Calculated properties

Co₃Fe in #123, neutral cobalt vacancy, 2g position, fractional coordinates 0, 0, 0.38, Co-rich chemical potential by r²SCAN → unrelaxed formation energy 1.72 eV, change of net moment -2.3 μB
AlVMn₂ in #225, neutral vanadium vacancy, vanadium-rich environment by r²SCAN → unrelaxed formation energy 2.62 eV, change of net moment 4.5 μB
ZnEuGe in #194, neutral europium vacancy, europium-rich environment by r²SCAN → unrelaxed formation energy 3.55 eV, change of net moment -8.8 μB
SnMg₆O₈ in #225, neutral magnesium vacancy, magnesium-rich environment by r²SCAN → unrelaxed formation energy 10.46 eV
IrBi₂O₆ in #7, neutral oxygen vacancy, 2a position, fractional coordinates 0.15, 0.01, 0.81, oxygen-rich environment by r²SCAN → unrelaxed formation energy 2.39 eV, change of net moment 0.0 μB
BaFe2P2 in I4/mmm, neutral Fe vacancy, Fe-rich by r²SCAN → unrelaxed formation energy 1.35 eV, change of net moment 2.8 μB
Ti₇HfBa₈O₂₄ in #107, neutral titanium vacancy, Wyck. 4b, frac. coords. 0 0.5 0.38, Ti-rich environment by r²SCAN → unrelaxed formation energy 17.02 eV, change of net moment 2 μB
Al₃AgAs₂Se₂ in #115, neutral silver vacancy, silver-rich environment by r²SCAN → unrelaxed formation energy 0.84 eV
Na₄B₂O₅ in #15, neutral sodium vacancy, 8f (0.13, 0.04, 0.42), under sodium-rich growth conditions by r²SCAN → unrelaxed formation energy 4.61 eV, change of net moment 1 μB
Ba3Si2B6O16 in P-1, neutral B vacancy, site 2i at 0.47 0.3 0.98, B-rich by r²SCAN → unrelaxed formation energy 10.87 eV, change of net moment 1 μB
barium indium niobate (Ba₂InNbO₆) in #225, neutral oxygen vacancy, oxygen-rich environment by r²SCAN → unrelaxed formation energy 6.04 eV, change of net moment 0.0 μB
Co₇Fe in #69, neutral iron vacancy, iron-rich environment by r²SCAN → unrelaxed formation energy 2.04 eV, change of net moment -2.2 μB